{"compound": "Y₅AgSn₃ intermetallic", "space_group": "P6₃/mcm, No. 193", "method": "DFT-r2SCAN", "energy above hull [meV/atom]": 18, "cohesive energy [eV/atom]": 4.46, "states at Fermi level [per eV per atom]": 0.61, "unenhanced Sommerfeld coefficient [mJ/(mol K²)]": 12.87, "density [g/cm³]": 6.23, "formation energy with spin-orbit coupling [eV/atom]": -0.768}
{"compound": "barium palladium indium germanide (BaPdInGe₂)", "space_group": "I4mm, No. 107", "method": "DFT-r2SCAN", "energy above hull [meV/atom]": 51, "cohesive energy [eV/atom]": 3.83, "states at Fermi level [per eV per atom]": 0.34, "unenhanced Sommerfeld coefficient [mJ/(mol K²)]": 3.95, "density [g/cm³]": 7.07}
{"compound": "CaNi₆Cu₆ intermetallic", "space_group": "Immm, No. 71", "method": "DFT-r2SCAN", "energy above hull [meV/atom]": 48, "cohesive energy [eV/atom]": 4.11, "states at Fermi level [per eV per atom]": 0.63, "unenhanced Sommerfeld coefficient [mJ/(mol K²)]": 19.2, "density [g/cm³]": 8.06}
{"compound": "La₂Mg₁₂Ga₇ intermetallic", "space_group": "P3̄, No. 147", "method": "DFT-r2SCAN", "energy above hull [meV/atom]": 27, "cohesive energy [eV/atom]": 2.59, "states at Fermi level [per eV per atom]": 0.38, "unenhanced Sommerfeld coefficient [mJ/(mol K²)]": 18.9, "density [g/cm³]": 3.81}
{"compound": "Mg3Ag5Sn", "space_group": "P63/mcm", "method": "DFT-r2SCAN", "energy above hull [meV/atom]": 77, "cohesive energy [eV/atom]": 2.61, "states at Fermi level [per eV per atom]": 0.24, "unenhanced Sommerfeld coefficient [mJ/(mol K²)]": 5.22, "density [g/cm³]": 7.22, "formation energy with spin-orbit coupling [eV/atom]": -0.079}
{"compound": "MgIrSn", "space_group": "Pnma", "method": "DFT-r2SCAN", "energy above hull [meV/atom]": 0.0, "cohesive energy [eV/atom]": 4.44, "states at Fermi level [per eV per atom]": 0.35, "unenhanced Sommerfeld coefficient [mJ/(mol K²)]": 2.49, "density [g/cm³]": 8.98, "formation energy with spin-orbit coupling [eV/atom]": -0.394}
{"compound": "ScMgAg₄ intermetallic", "space_group": "Cmmm, No. 65", "method": "DFT-r2SCAN", "energy above hull [meV/atom]": 26, "cohesive energy [eV/atom]": 3.07, "states at Fermi level [per eV per atom]": 0.52, "unenhanced Sommerfeld coefficient [mJ/(mol K²)]": 7.38, "density [g/cm³]": 7.63}
{"compound": "SrPdP", "space_group": "P-6m2", "method": "DFT-r2SCAN", "energy above hull [meV/atom]": 0.0, "cohesive energy [eV/atom]": 4.21, "states at Fermi level [per eV per atom]": 0.40, "unenhanced Sommerfeld coefficient [mJ/(mol K²)]": 2.82, "density [g/cm³]": 5.65}